{"formula": "O6Pd3Te", "sg": "R-3", "xc": "HSE06", "theoretical direct band gap [eV]": 0.79}
{"formula": "Bi6CrO12", "sg": "R-3", "xc": "HSE06", "theoretical direct band gap [eV]": 1.39, "theoretical E_gap with SO coupling [eV]": 1.00, "theoretical smallest direct gap including spin–orbit coupling (SOC) [eV]": 1.36}